Simulation summary

At the PBEsol+DMFT level, Co3Sn2Ge2 (No. 71) shows a largest lasting moment of a d shell in the paramagnet of 0.304 μB, a largest instantaneous moment of a d shell of 1.378 μB and a mass enhancement of the quasiparticles of 1.474.
According to PBEsol+DMFT, HfMoTa2O8 (No. 10) (2/2 SL) has a largest lasting moment of a d shell in the paramagnet of 0.306 μB, a largest instantaneous moment of a d shell of 1.642 μB and a mass enhancement of the quasiparticles of 1.191.